First-principles data

| Formula | Space group | Method | Result |
|---|---|---|---|
| Fe6AlSn | #123 | DFT-r2SCAN | conventional cell volume (8 atoms) 103.8 Å³ |
| Sc5Rh3 | #193 | DFT-r2SCAN | conventional cell volume (16 atoms) 301.0 Å³ |
| Ca2MgSbBi | #36 | DFT-r2SCAN | conventional cell volume 612.6 Å³; number of formula units Z 4 |
| Si3O3(PO4)2 | #1 | r2SCAN+rVV10 | conventional cell volume 415.4 Å³; number of formula units Z 2; volume per atom 12.98 Å³ |
| Na2Co2B12O21 | #15 | r2SCAN+U | conventional cell volume 1477 Å³; number of formula units Z 4; volume per atom 9.980 Å³ |
| LiCa4B3N6 | Im-3m | SCAN+rVV10 | conventional cell volume 353.5 Å³; number of formula units Z 2 |
| Ba3SiSe2S2O | #8 | DFT (LDA) | conventional cell volume (18 atoms) 494.3 Å³ |
| Zn3Sb6Se2S | #8 | HSE06+D3(BJ) | conventional cell volume 641.9 Å³; number of atoms in the cell 24 |
| Sr2Pd2Pb | #15 | DFT-r2SCAN | conventional cell volume (Z = 4) 525.0 Å³ |
| GeO2 | P-31m | r2SCAN+U | conventional cell volume 82.17 Å³; number of formula units Z 3 |
| URu2Si2 | I4/mmm | DFT-PBE | conventional cell volume 164.9 Å³; number of formula units Z 2 |
| Na2LiPSe4 | #82 | DFT-r2SCAN | conventional cell volume 397.3 Å³; number of formula units Z 2; volume per atom 24.83 Å³ |